Task: estimate the r2SCAN with HSE06 band edges result for a Si antisite on the Cu site in Cu2SiSeS2 [Imm2] (remark: further charges may be stable).
Answer: unpaired electrons (charge +3) 0.00, unpaired electrons (charge +1) 0.00, unpaired electrons (charge 0) 1 and unpaired electrons (charge -1) 0.00